Calculated properties

SnCdAg2Te2Se2 in #42 was studied in r2SCAN+rVV10, where its free path beyond which half of the heat is carried at 300 K by the Boltzmann equation in r2SCAN equals 4.8 nm and its share of the heat-carrying phonons' scattering that is by four-phonon collisions at 300 K by the Boltzmann equation in r2SCAN equals 38.5 %.
Ru4CeAs12 in #204 was studied in r2SCAN meta-GGA, where its free path beyond which half of the heat is carried at 300 K by the Boltzmann equation in r2SCAN equals 39.6 nm and its share of the heat-carrying phonons' scattering that is by four-phonon collisions at 300 K by the Boltzmann equation in r2SCAN equals 5.9 %.
GdKTe2 in #166 was studied in r2SCAN meta-GGA, where its free path beyond which half of the heat is carried at 300 K by the Boltzmann equation in r2SCAN equals 18.5 nm, its share of the heat-carrying phonons' scattering that is by four-phonon collisions at 300 K by the Boltzmann equation in r2SCAN equals 13.6 % and its share of the lattice thermal conductivity in r2SCAN at 300 K that is left in grains of 50 nm equals 71 %.